crystal; symmetry; functional; result; expt.
CoSnO3 (cobalt metastannate); R3c; r2SCAN+U shifted to the HSE06 gap; "n_o(589 nm) 2.12; index of refraction along c at a wavelength of 589 nm 2.05"; -
CsRbGeO2Se; C2/m; r2SCAN+rVV10 shifted to the HSE06 gap; "refractive index for 589 nm light polarised parallel to the b-axis 1.76; RI at 589 nm (close to the ab-plane normal) 1.82; index of refraction at 7° to the a-axis for a wavelength of 589 nm 1.97"; -
trechmannite AgAsS2; -; r2SCAN shifted to the HSE06 gap; "n_o(589 nm) 3.17; index of refraction along c at a wavelength of 589 nm 2.73"; refractive index = 2.6 (trechmannite, single crystal, at 589 nm, in the basal plane), refractive index = 2.6 (trechmannite, at 671 nm, lithium light)
CsLu5Se8; C2/m; r2SCAN+rVV10 shifted to the HSE06 gap; "n(589 nm) at 13° from c 2.55; index of refraction at 27° to the a-axis for a wavelength of 589 nm 2.63; refractive index for 589 nm light polarised parallel to the b-axis 2.69"; -
Sb2Te2S; Pnma; r2SCAN+rVV10 shifted to the HSE06 gap; "a-axis refractive index at 589 nm 5.48; refractive index for 589 nm light polarised parallel to the b-axis 2.12; index of refraction along c at a wavelength of 589 nm 4.82"; -
Ag2Mg3Br8; C2/m; r2SCAN+rVV10 shifted to the HSE06 gap; "principal refractive index at 589 nm (axis close to the bc-plane normal) 1.91; n(589 nm) at 5° from c 1.97; refractive index for 589 nm light polarised parallel to the b-axis 1.98"; -
WMo3Te4Se4; P3m1; r2SCAN shifted to the HSE06 gap+SOC; "n_o(589 nm) 4.81; index of refraction along c at a wavelength of 589 nm 3.73"; -
double perovskite Sm2NiMnO6; -; r2SCAN+U shifted to the HSE06 gap; "n(589 nm) at 20° from c 2.43; index of refraction at 15° to the a-axis for a wavelength of 589 nm 2.46; refractive index for 589 nm light polarised parallel to the b-axis 2.47"; -
potassium Kurrol's salt (KPO3); P21/c; r2SCAN shifted to the HSE06 gap; "refractive index for 589 nm light polarised parallel to the b-axis 1.49; n(589 nm) at 42° from c 1.51; index of refraction at 16° to the a-axis for a wavelength of 589 nm 1.52"; KPO3 (phase not stated): refractive index = 1.465 (at 589 nm, in the basal plane)
ScCmO3; Pnma; r2SCAN shifted to the HSE06 gap; "a-axis refractive index at 589 nm 2.12; refractive index for 589 nm light polarised parallel to the b-axis 2.08; index of refraction along c at a wavelength of 589 nm 2.13"; -
CsNaV2Br8; R-3; r2SCAN+U+rVV10 shifted to the HSE06 gap; "n_o(589 nm) 1.89; index of refraction along c at a wavelength of 589 nm 1.88"; -
C8H5BF3IO4; P-1; r2SCAN+rVV10 shifted to the HSE06 gap; "index of refraction at 24° to the b-axis for a wavelength of 589 nm 1.51; n(589 nm) at 49° from c 1.95; n(589 nm) at 42° from c 1.98"; -
Si19Te8; R3c; r2SCAN shifted to the HSE06 gap; "n_o(589 nm) 6.08; index of refraction along c at a wavelength of 589 nm 5.74"; -
Ca(H2PO4)2·H2O; P-1; r2SCAN+rVV10 shifted to the HSE06 gap; "index of refraction at 37° to the b-axis for a wavelength of 589 nm 1.52; n(589 nm) at 47° from c 1.54; index of refraction at 37° to the a-axis for a wavelength of 589 nm 1.56"; -
Y2CClF; P3m1; r2SCAN+rVV10 shifted to the HSE06 gap; "n_o(589 nm) 3.34; index of refraction along c at a wavelength of 589 nm 2.51"; -
LiCd2InS4; Cm; r2SCAN shifted to the HSE06 gap; "refractive index for 589 nm light polarised parallel to the b-axis 2.35; RI at 589 nm (close to the ab-plane normal) 2.36; index of refraction at 7° to the a-axis for a wavelength of 589 nm 2.38"; -
BaCaPdO3; C2/m; r2SCAN shifted to the HSE06 gap; "index of refraction along c at a wavelength of 589 nm 2.15; index of refraction for 589 nm light polarized perpendicular to the bc-plane 2.39; refractive index for 589 nm light polarised parallel to the b-axis 2.45"; -
YBiCl6; C2; r2SCAN shifted to the HSE06 gap+SOC; "index of refraction at 589 nm for light polarized perpendicular to the ab-plane 1.95; a-axis refractive index at 589 nm 2.03; refractive index for 589 nm light polarised parallel to the b-axis 2.03"; -
K3Lu(BO3)2; Pnnm; r2SCAN shifted to the HSE06 gap; "a-axis refractive index at 589 nm 1.63; refractive index for 589 nm light polarised parallel to the b-axis 1.66; index of refraction along c at a wavelength of 589 nm 1.67"; -
BaAlSi5O2N7; P1; r2SCAN shifted to the HSE06 gap; "n(589 nm) at 34° from c 1.91; n(589 nm) at 56° from c 1.92; index of refraction at 28° to the a-axis for a wavelength of 589 nm 1.94"; -
UBr4Cl; P-1; r2SCAN+rVV10 shifted to the HSE06 gap; "index of refraction at 50° to the a-axis for a wavelength of 589 nm 2.08; RI at 589 nm (close to the ab-plane normal) 2.12; index of refraction at 25° to the b-axis for a wavelength of 589 nm 2.14"; -
RbZnSbBr6; P312; r2SCAN shifted to the HSE06 gap+SOC; "n_o(589 nm) 2.17; index of refraction along c at a wavelength of 589 nm 2.08"; -
C10H8F2O2; P-1; r2SCAN+rVV10 shifted to the HSE06 gap; "RI (λ = 589 nm, close to the ac-plane normal) 1.60; index of refraction at 22° to the a-axis for a wavelength of 589 nm 1.65; n(589 nm) at 9° from c 1.69"; -
CdCoPu2O8; Cmmm; r2SCAN+U shifted to the HSE06 gap; "a-axis refractive index at 589 nm 2.64; refractive index for 589 nm light polarised parallel to the b-axis 2.30; index of refraction along c at a wavelength of 589 nm 7.37"; -